Computed values

r²SCAN+rVV10 predicts that platinum iridium oxide (Pt2IrO6) (C2/m) (at 600 kelvin) has a cubic forces at classical thermal displacements percent of harmonic of 17, a four phonon percent of heat carrying phonons scattering of 11 and a tunnelling percent of conductivity of 1.